DFT results

Formula	Space group	System	Functional	Remark	Highest optical phonon frequency at Γ [cm-1]
NbAu intermetallic	P4/mmm, #123	-	DFT-LDA	without LO-TO splitting	204
Al2Ir2FeMnTi2	P-4m2, #115	-	r2SCAN+rVV10	doubtful; without LO-TO splitting	357
calcium bismuth phosphide Ca3BiP	Pnma, #62	-	r2SCAN+rVV10	without LO-TO splitting	315
Mg6SSe5	C2/m, #12	-	PET-OMAD-S (machine-learned potential)	without LO-TO splitting	326
LuAl3C3	P63/mmc	-	r²SCAN	without LO-TO splitting	847
YGeBi	Cmcm, #63	-	SevenNet-l3i5 (machine-learned potential)	without LO-TO splitting	146
CsGaTiO4	Cm	-	r²SCAN	without LO-TO splitting	936
calcium phosphide CaP2	P21/m, #11	-	DFT-LDA	without LO-TO splitting	410
calcium manganese tungsten oxide Ca2MnWO6	R3, #146	-	r2SCAN+U	without LO-TO splitting	804
AlB4N5	Imm2, #44	at p = 3 GPa	r²SCAN	without LO-TO splitting	1171
MgPtPd2 intermetallic	P4/mmm, #123	-	HSE	without LO-TO splitting	255
strontium magnesium silicide SrMgSi4	P6/mmm, #191	-	PET-OMat-S (machine-learned potential)	without LO-TO splitting	282
KCsH2I4	I422, #97	-	GGA-PBEsol	without LO-TO splitting	900
BiIn4Sb2Se	I-42m, #121	(100) plane strained biaxially by +2%, remaining dimensions unchanged	PET-OMAD-S (machine-learned potential)	without LO-TO splitting	166
strontium aluminum oxide Sr3Al2O6	I4/mmm, #139	+0.8% isotropic strain within the (001) plane	GGA-PBEsol	without LO-TO splitting	726
platinum silicide Pt2Si	I4/mmm, #139	[110], [001] shear strain component = +3.6%	r²SCAN	without LO-TO splitting	351
CuSr2O2F	R-3m, #166	-	r²SCAN	without LO-TO splitting	644
Sr2CaAlO4F	Fmmm	-	r²SCAN	without LO-TO splitting	767
lithium ruthenium silicide LiRu2Si	Fm-3m, #225	keeping the LiCo2Si lattice	MACE-MPA-0 (machine-learned potential)	without LO-TO splitting	668
Hf2N2Se	Immm, #71	-	PET-OMat-S (machine-learned potential)	without LO-TO splitting	653
Mo2Ti2S5Te3	P3m1, #156	under uniaxial strain of +2.25% in the [1-100] direction	rVV10	without LO-TO splitting	401
ScCo4Zn intermetallic	F-43m, #216	under uniaxial strain of +4.5% in the [111] direction	GGA-PBEsol	without LO-TO splitting	372
V2Co intermetallic	I4/mcm, #140	-	PET-OMat-S (machine-learned potential)	without LO-TO splitting	374
sodium calcium cobalt hydride NaCaCoH6	F-43m, #216	-	DFT-LDA	without LO-TO splitting	1900